DFT results

With DFT-PBEsol, we obtain for LaCoZn3 in Pm-3m (at 10 GPa) an average DOS within approximately ±0.2 eV of the Fermi level of 0.757 states/eV per atom and a largest atomic spin magnetic moment of 0.000 μ_B.

With DFT-HSE06, we obtain for In5NAs3Sb in R3m an average DOS within approximately ±0.2 eV of the Fermi level of 0.070 states/eV per atom.

Calculations on ZnK3F6 in P-1 (+1.5% biaxial strain in the (001) plane) with DFT-PBEsol (remark: doubtful: a missing or small moment may come from starting with too little spin, or none) yield an average DOS within approximately ±0.2 eV of the Fermi level of 1.007 states/eV per atom.

With DFT (LDA), we obtain for Heusler SnCuNi2 an average DOS within approximately ±0.2 eV of the Fermi level of 0.504 states/eV per atom and a mean Fermi speed of 6.582 10⁵ m/s.

With r²SCAN+D4, we obtain for Al2La2Se (11-20) in R-3m (8.7 Å film) an average DOS within approximately ±0.2 eV of the Fermi level of 0.593 states/eV per atom.

Calculations on BiCu2In in Pm (at 8 GPa) with DFT-PBEsol yield an average DOS within approximately ±0.2 eV of the Fermi level of 0.333 states/eV per atom and a mean Fermi speed of 10.41 10⁵ m/s.

With DFT-r2SCAN, we obtain for PdIr2Si2 in P4/mbm (on the lattice of Co2PdSi2) an average DOS within approximately ±0.2 eV of the Fermi level of 0.263 states/eV per atom.

Calculations on Nb6Ta2Ti (001) in C2/m (5.0 Å film) with DFT-PBEsol yield an average DOS within approximately ±0.2 eV of the Fermi level of 1.449 states/eV per atom.

Calculations on GaTi3 in I4/mmm with DFT-r2SCAN yield an average DOS within approximately ±0.2 eV of the Fermi level of 0.850 states/eV per atom, a mean Fermi speed of 2.696 10⁵ m/s, an orientationally averaged unscreened plasma frequency of 3.599 eV, an ω_p (basal plane) of 4.106 eV, a product of resistivity and electron mean free path, averaged over directions of 12.40 10⁻¹⁶ Ω m² and a ρ_0λ within the basal plane of 9.835 10⁻¹⁶ Ω m².

With HISS, we obtain for the (110) surface of Ta2W in Cmcm (9.4 Å film) an average DOS within approximately ±0.2 eV of the Fermi level of 0.605 states/eV per atom.

With DFT (LDA), we obtain for In2Co2Ir2ZrHf in P-4m2 an average DOS within approximately ±0.2 eV of the Fermi level of 0.632 states/eV per atom, a spin polarization near the Fermi level of 3.10 % and a largest atomic spin magnetic moment of 0.773 μ_B.

Calculations on TiV2N in P4/nmm (on the lattice of ZrV2N) with OFR2 yield an average DOS within approximately ±0.2 eV of the Fermi level of 0.850 states/eV per atom.

With DFT-r2SCAN, we obtain for InLu3S in Pm-3m (on the lattice of Sc3InS) an average DOS within approximately ±0.2 eV of the Fermi level of 0.364 states/eV per atom, an orientationally averaged unscreened plasma frequency of 3.637 eV and a product of resistivity and electron mean free path, averaged over directions of 21.15 10⁻¹⁶ Ω m².

With DFT-PBEsol, we obtain for BiInAu3 in P3m1 (+2% biaxial strain in the (0001) plane) an average DOS within approximately ±0.2 eV of the Fermi level of 0.350 states/eV per atom and a half-trace of the in-plane stress tensor (compression negative) of 2.391 GPa.

With DFT-PBEsol, we obtain for ordered Hf1.5Zr1.5N in R32 (at 3 GPa) an average DOS within approximately ±0.2 eV of the Fermi level of 0.755 states/eV per atom.

Calculations on Au2Ni3Ti in Cmmm (on the lattice of TiPd3Au2) with DFT (LDA) yield an average DOS within approximately ±0.2 eV of the Fermi level of 0.646 states/eV per atom.

Calculations on Ag5Sc in C2/m (-1% biaxial strain in the (010) plane) with DFT-PBEsol yield an average DOS within approximately ±0.2 eV of the Fermi level of 0.447 states/eV per atom, an E(ε) − E(0) of 0.761 meV per atom and a half-trace of the in-plane stress tensor (compression negative) of -0.799 GPa.

With DFT-r2SCAN, we obtain for NbTiGe2Si2 in C2 (-2.4% uniaxial strain along [010]) an average DOS within approximately ±0.2 eV of the Fermi level of 0.260 states/eV per atom, an E(ε) − E(0) of 7.892 meV per atom and a uniaxial stress (tension positive) of -6.984 GPa.

With TM, we obtain for Co3YB2 in P6/mmm (at 5 GPa) an average DOS within approximately ±0.2 eV of the Fermi level of 0.530 states/eV per atom.

With TM, we obtain for CrBaS2 in P4/nmm an average DOS within approximately ±0.2 eV of the Fermi level of 0.144 states/eV per atom, a spin polarization near the Fermi level of 76.73 % and a largest atomic spin magnetic moment of 3.511 μ_B.

With DFT-PBEsol, we obtain for PbSnZr6 in Pm-3 an average DOS within approximately ±0.2 eV of the Fermi level of 1.408 states/eV per atom.

With r²SCAN+SOC, we obtain for Cu4Au in I4/mmm an average DOS within approximately ±0.2 eV of the Fermi level of 0.300 states/eV per atom.

With r²SCAN+rVV10, we obtain for PtNiCu6 in P4/mmm an average DOS within approximately ±0.2 eV of the Fermi level of 0.501 states/eV per atom.

Calculations on CdCa2Ba in Cmcm with SCAN yield an average DOS within approximately ±0.2 eV of the Fermi level of 1.131 states/eV per atom.